Simulation summary

According to r²SCAN+U+rVV10, a (110) slab of tetragonal CuNOF4 (space group I4cm) has a surface energy σ of 0.31 J m⁻². At the DFT-r2SCAN level, a (021) slab of orthorhombic Er5Ni3Al3Ge4 (space group Pmmn) (no spin) shows a surface energy σ of 1.47 J m⁻². According to DFT-r2SCAN, a (110) slab of cubic Mg6Si2N (space group Fm-3m) (outermost layer a half layer of Mg, subsurface Mg2Si2N) has a surface energy σ of 1.00 J m⁻². At the r²SCAN+rVV10 level, a (10-11) slab of trigonal Ba2H3I (space group P-3m1) (remark: may be polar) shows a surface energy σ of 0.61 J m⁻². According to DFT-r2SCAN, a (10-10) slab of rhombohedral magnesium carbodiimide (space group R-3m) (5.6 Å film) (remark: doubtful: the cells may differ in a second way, such as a distortion that only some of them made, so their differences needn't come from the stated change) has a surface energy σ of 1.20 J m⁻². According to DFT-r2SCAN, a (10-14) slab of rhombohedral lithium hexafluorotantalate (space group R-3) (outermost layer a half layer of F, subsurface a half layer of F and LiTaF2) has a surface energy σ of 0.25 J m⁻². At the r²SCAN+rVV10 level, the (121) surface of Cs4InI5 (space group P4) shows a surface energy σ of 0.24 J m⁻². According to DFT-HSE06, the (11-20) surface of IrSb (space group P63/mmc) (6.0 Å film) (remark: doubtful: it includes the strain energy of another functional's geometry) has a surface energy σ of 1.37 J m⁻². According to DFT-r2SCAN, a (001) slab of monoclinic NaLaMgTeO6 (space group P21) (remark: may be polar) has a surface energy σ of 1.65 J m⁻². According to DFT-r2SCAN, a (20-21) slab of hexagonal PrFeCo4 (space group P-6m2) has a surface energy σ of 1.92 J m⁻². At the DFT-r2SCAN level, a (010) slab of orthorhombic NdCrB4 (space group Pbam) shows a surface energy σ of 2.53 J m⁻². At the r²SCAN+rVV10 level, a (01-12) slab of rhombohedral magnesium orthotellurate (space group R-3) shows a surface energy σ of 1.53 J m⁻². At the DFT-HSE06 level, the (10-10) surface of Ta2Co3Si (space group P63/mmc) (8.3 Å film) (remark: doubtful: it includes the strain energy of another functional's geometry) shows a surface energy σ of 3.25 J m⁻². According to DFT-r2SCAN, the (113) surface of Cu13Ge2 (space group P-1) has a surface energy σ of 1.24 J m⁻². At the DFT-r2SCAN level, a (100) slab of cubic Sr3Al2Si3O12 (space group Ia-3d) shows a surface energy σ of 1.24 J m⁻². According to DFT-r2SCAN, a (001) slab of orthorhombic NbPtSi (space group Pnma) (outermost layer Nb, subsurface Si) has a surface energy σ of 2.32 J m⁻². At the DFT-r2SCAN level, the (210) surface of cubic LaAlO3 (space group Pm-3m) (ending in half a plane of LaO over AlO2) shows a surface energy σ of 1.71 J m⁻². According to DFT-r2SCAN, a (11-20) slab of hexagonal ScHf3Zr2 (space group P-62m) has a surface energy σ of 1.87 J m⁻². According to DFT-r2SCAN, the (130) surface of ScAlO3 (space group Cmcm) has a surface energy σ of 1.38 J m⁻². According to DFT-r2SCAN, a (001) slab of tetragonal Au2In (space group I4/mmm) (outermost layer Au, subsurface In) has a surface energy σ of 0.96 J m⁻². At the DFT-r2SCAN level, the (11-20) surface of U4Co3Ni (space group R3m) shows a surface energy σ of 1.99 J m⁻². According to HISS, the (11-20) surface of CsScCdBr6 (space group P312) (10.5 Å film) (remark: doubtful: it includes the strain energy of another functional's geometry) has a surface energy σ of 0.15 J m⁻². At the DFT-PBEsol level, a (11-20) slab of rhombohedral Ti2Cr2C3N (space group R-3m) (4.4 Å film) shows a surface energy σ of 3.15 J m⁻². At the DFT-r2SCAN level, the (20-1) surface of thortveitite (Sc2Si2O7) (space group C2/m) shows a surface energy σ of 1.12 J m⁻². At the DFT-r2SCAN level, the (101) surface of orthorhombic NiGe (space group Pnma) (no spin) shows a surface energy σ of 1.50 J m⁻². According to DFT-r2SCAN, a (010) slab of CrVO4-type indium orthophosphate (outermost layer a half layer of In, subsurface 2 O) has a surface energy σ of 0.99 J m⁻². According to DFT-r2SCAN, the (001) surface of Cd4GeS6 (space group Cc) has a surface energy σ of 0.46 J m⁻². According to DFT-r2SCAN, the (010) surface of SrPdNiGa5 (space group Imm2) (7.1 Å film) has a surface energy σ of 1.13 J m⁻². At the r²SCAN+U+rVV10 level, a (001) slab of triclinic cupric selenate (space group P-1) shows a surface energy σ of 0.20 J m⁻². At the DFT-r2SCAN level, the (103) surface of Ba5Sn3 (space group I4/mcm) shows a surface energy σ of 0.54 J m⁻². At the DFT-r2SCAN level, a (010) slab of orthorhombic Sc3GeSe2 (space group Immm) shows a surface energy σ of 0.67 J m⁻². According to DFT-r2SCAN, a (10-10) slab of hexagonal Ru2B (space group P63/mmc) has a surface energy σ of 2.86 J m⁻².